Computed values

thallium promethium bismuth sulfide Tl4Pm3BiS8 (R-3m) by r2SCAN+rVV10 => energy separation ΔE to the next valence band 0.65 eV
cesium thallium tin chloride CsTlSnCl6 (P312) by r2SCAN+rVV10 => energy separation ΔE to the next valence band 0.52 eV
LiSH (Ama2) by r2SCAN meta-GGA => energy separation ΔE to the next valence band 0.53 eV
barium yttrium magnesium oxide BaY2MgO5 (Immm) by r2SCAN meta-GGA => energy separation ΔE to the next valence band 0.00 eV